r²SCAN+U+rVV10 gives monoclinic Ag2CuCoO4 [No. 10] a cell volume V (Z = 1) of 89.20 Å³.
DFT (PBEsol) gives tetragonal BaAgGa3 [No. 107] a unit cell volume (Z = 2) of 222.4 Å³ and a volume per atom of 22.24 Å³.
DFT (r2SCAN) predicts that NiRh7Pd2 [C2] has a unit-cell volume of 274.5 Å³, a number of formula units Z of 2 and a volume per atom of 13.73 Å³.
DFT (r2SCAN) gives orthorhombic Zn3PAs [No. 67] a unit cell volume (20 atoms) of 380.0 Å³.
OFR2 gives cubic WIr3 [No. 221] a unit cell volume of 57.66 Å³ and a number of formula units Z of 1.
hybrid DFT (HSE06) predicts that Ta3B4 [Immm] has a unit cell volume of 143.7 Å³ and a number of atoms in the cell of 14.
CHGNet 0.3.0 (machine-learned potential) gives wurtzite CdO a volume of the conventional unit cell (4 atoms) of 68.41 Å³.
DFT-LDA gives cubic TiCoBi [No. 216] a volume of the conventional unit cell (12 atoms) of 204.1 Å³ and a volume per atom of 17.00 Å³.
optB88-vdW predicts that tetragonal Sc2GaAlN4 [No. 123] has a unit cell volume of 83.62 Å³ and a number of atoms in the cell of 8.
DFT (PBEsol) predicts that InAlGa2Se6 [Cm] has a unit cell volume of 465.2 Å³ and a number of atoms in the cell of 20.
HISS predicts that orthorhombic MoRuIrSi3 [No. 25] has a volume of the unit cell (6 atoms) of 92.70 Å³.
WC predicts that SnSi5C6 [P31m] has a conventional cell volume (Z = 1) of 134.0 Å³.